Simulation summary

Q: What does r²SCAN+rVV10 give for K8SrTe6 (I-42m, No. 121)?
A: The bulk resistivity times mean free path along the axis where the product is largest is 335 ×10⁻¹⁶ Ω m².